CaAl12Si4O27 (P-3) | DFT-r2SCAN | effective mass of electrons 0.47 mₑ
K2CaHgF6 (P21/c) | DFT-r2SCAN | effective mass of electrons 0.82 mₑ
Cd3Mg2Se4Te (R3m) | DFT-HSE06 | effective mass of electrons 0.15 mₑ
Pd2In2O7 pyrochlore | DFT-r2SCAN | effective mass of electrons 5.60 mₑ
K3NaV2O7 (C2/m) | DFT-r2SCAN | effective mass of electrons 6.70 mₑ
ScBiS3 (R3c), +2% biaxial strain in (0001), no Poisson relaxation | DFT-HSE06 (remark: doubtful) | effective mass of electrons 0.62 mₑ
C6H4Ag2N8 (Pna21) | r2SCAN+rVV10 | effective mass of electrons 5.30 mₑ
Cs4CeO4 (C2/m) | r2SCAN+rVV10 | effective mass of electrons 20.00 mₑ
gurimite (Ba3V2O8) | DFT-PBEsol | effective mass of electrons 1.95 mₑ
SrPbSe2 (P4/mmm) | DFT-PBEsol | effective mass of electrons 0.13 mₑ
NaLi2BiBr6 (R-3) | MS1 | effective mass of electrons 1.06 mₑ
ordered Ga0.2Al0.8As (I-4) | MN15-L (remark: doubtful) | effective mass of electrons 0.32 mₑ
Ba3Ca3SeS5 (Cm) | DFT-r2SCAN (remark: doubtful) | effective mass of electrons 0.43 mₑ
Cd7ZnS6Se2 (P3m1) | DFT-PBEsol | effective mass of electrons 0.10 mₑ
NaVF4 (P21/c) | r2SCAN+U | effective mass of electrons 15.00 mₑ
Ca2Mg(BO3)2 (C2/m) | DFT-r2SCAN | effective mass of electrons 0.98 mₑ
BaY6Si3B6O24F2 (P3m1) | r2SCAN, without spin-orbit coupling, over all directions | effective mass of electrons 1.11 mₑ
C10H11Cl2N3Pd (P-1) | r2SCAN+rVV10 | effective mass of electrons 12.00 mₑ
IrF3 (Fd-3m) | DFT-r2SCAN | effective mass of electrons 4.80 mₑ
C18H6F10 (P-1) | r2SCAN+rVV10 | effective mass of electrons 2.70 mₑ
RbKZnO2 (I4mm) | DFT-r2SCAN | effective mass of electrons 0.60 mₑ
ordered HfS0.5Se1.5 (Pm) | rVV10 | effective mass of electrons 0.48 mₑ
ordered Zr0.5Ti0.5O2 (I41md) | DFT-PBEsol | effective mass of electrons 1.12 mₑ
Li3RaAs2 (C2/m) | DFT-r2SCAN | effective mass of electrons 0.63 mₑ
cubic PbTiO3 | MN15-L (remark: doubtful) | effective mass of electrons 0.71 mₑ
SnS (Fddd) | r2SCAN+rVV10 | effective mass of electrons 0.35 mₑ [experimental value: SnS (orthorhombic, Pnma): electron mass 0.45 m_e (density-of-states)]
AgCuAl2S4 (I-42m), (001) biaxial strain, ε = +1% | SCAN | effective mass of electrons 0.24 mₑ
K2Na2SeTe (P4mm) | SCAN | effective mass of electrons 0.26 mₑ
RbScO2 (P4/nmm) | LAK | effective mass of electrons 1.18 mₑ
In2TeO6 (Pnnm) | DFT-r2SCAN | effective mass of electrons 0.31 mₑ
Rh3InSnS2 (R-3m) | DFT-r2SCAN | effective mass of electrons 1.10 mₑ
BaCaAl4O8 (P-31m) | DFT-r2SCAN | effective mass of electrons 0.42 mₑ